First-principles data

r²SCAN with HSE06's shift gives Si-Al-O-N glass (cation ratio Si:Al = 80:20, N/(N+O) = 0.71) (remark: a learned potential made the glass) a theoretical Tauc bandgap E$_{g}$ of 4.979 eV and a n(633 nm) of 1.929.
r²SCAN with HSE06's shift gives Hf-Zr-O-N glass (cation ratio Hf:Zr = 53:47, N/(N+O) = 0.25) (remark: a learned potential made the glass) a theoretical Tauc bandgap E$_{g}$ of 3.590 eV and a n(633 nm) of 2.361.
r²SCAN with HSE06's shift gives Ge–Se–S glass (49 at.% Ge, 14 at.% Se and 37 at.% S) (remark: a learned potential made the glass; this method failed a lab check: Tauc gap, between like materials) a theoretical Tauc bandgap E$_{g}$ of 0.945 eV.
r²SCAN with HSE06's shift predicts that Hf-Si-O-N glass (cation ratio Hf:Si = 81:19, N/(N+O) = 0.36) (remark: a learned potential made the glass) has a theoretical Tauc bandgap E$_{g}$ of 3.692 eV and a n(633 nm) of 2.242.
r²SCAN with HSE06's shift predicts that Ge–Sb–Te–Se glass (6 at.% Ge, 30 at.% Sb, 7 at.% Te and 57 at.% Se) (remark: a learned potential made the glass; this method failed a lab check: Tauc gap, between like materials) has a theoretical Tauc bandgap E$_{g}$ of 1.388 eV.
r²SCAN with HSE06's shift gives germanium silicon oxide glass (Si/(Ge+Si) = 0.45) (remark: a learned potential made the glass) a theoretical Tauc bandgap E$_{g}$ of 5.461 eV and a n(633 nm) of 1.542.
r²SCAN with HSE06's shift predicts that BCaO$_{x}$ glass (B:Ca = 51:49) (remark: a learned potential made the glass) has a theoretical Tauc bandgap E$_{g}$ of 6.641 eV and a n(633 nm) of 1.670.
r²SCAN with HSE06's shift predicts that amorphous Zr83Si17 oxide (remark: a learned potential made the glass) has a theoretical Tauc bandgap E$_{g}$ of 5.267 eV and a n(633 nm) of 2.086.
r²SCAN with HSE06's shift predicts that amorphous Ge20Se48S32 (remark: a learned potential made the glass; this method failed a lab check: Tauc gap, between like materials) has a theoretical Tauc bandgap E$_{g}$ of 1.798 eV.
r²SCAN with HSE06's shift gives Ge–Sb–Te–Se glass (12 at.% Ge, 19 at.% Sb, 28 at.% Te and 41 at.% Se) (remark: a learned potential made the glass; this method failed a lab check: Tauc gap, between like materials) a theoretical Tauc bandgap E$_{g}$ of 1.12 eV.
r²SCAN with HSE06's shift predicts that SnHfInMgO$_{x}$ glass (Sn:Hf:In:Mg = 39:21:20:20) (remark: a learned potential made the glass) has a theoretical Tauc bandgap E$_{g}$ of 3.085 eV and a n(633 nm) of 2.025.
r²SCAN with HSE06's shift predicts that SnWInO$_{x}$ glass (Sn:W:In = 73:19:8) (remark: a learned potential made the glass) has a theoretical Tauc bandgap E$_{g}$ of 3.034 eV and a n(633 nm) of 2.018.
r²SCAN with HSE06's shift predicts that amorphous Hf44Al32Si24 oxide (remark: a learned potential made the glass) has a theoretical Tauc bandgap E$_{g}$ of 5.948 eV and a n(633 nm) of 1.812.
r²SCAN with HSE06's shift gives HfAlTiO$_{x}$ glass (Hf:Al:Ti = 57:26:17) (remark: a learned potential made the glass) a theoretical Tauc bandgap E$_{g}$ of 4.378 eV and a n(633 nm) of 2.079.
r²SCAN with HSE06's shift gives hafnium silicon oxide glass (Si/(Hf+Si) = 0.47) (remark: a learned potential made the glass) a theoretical Tauc bandgap E$_{g}$ of 5.787 eV and a n(633 nm) of 1.804.
r²SCAN with HSE06's shift gives HfYLaO$_{x}$ glass (Hf:Y:La = 60:32:8) (remark: a learned potential made the glass) a theoretical Tauc bandgap E$_{g}$ of 5.422 eV and a n(633 nm) of 2.066.
r²SCAN with HSE06's shift predicts that HfTaO$_{x}$ glass (Hf:Ta = 65:35) (remark: a learned potential made the glass) has a theoretical Tauc bandgap E$_{g}$ of 4.797 eV and a n(633 nm) of 2.119.
r²SCAN with HSE06's shift gives amorphous Sn64Ge21In15 oxide (remark: a learned potential made the glass) a theoretical Tauc bandgap E$_{g}$ of 2.410 eV and a n(633 nm) of 2.030.
r²SCAN with HSE06's shift predicts that amorphous Hf83Si17 oxide (remark: a learned potential made the glass) has a theoretical Tauc bandgap E$_{g}$ of 5.569 eV and a n(633 nm) of 2.006.
r²SCAN with HSE06's shift predicts that Ge–Si–Te glass (16 at.% Ge, 40 at.% Si and 44 at.% Te) (remark: a learned potential made the glass; this method failed a lab check: Tauc gap, between like materials) has a theoretical Tauc bandgap E$_{g}$ of 0.694 eV.
r²SCAN with HSE06's shift gives Ge–Se–S glass (27 at.% Ge, 57 at.% Se and 16 at.% S) (remark: a learned potential made the glass; this method failed a lab check: Tauc gap, between like materials) a theoretical Tauc bandgap E$_{g}$ of 1.936 eV.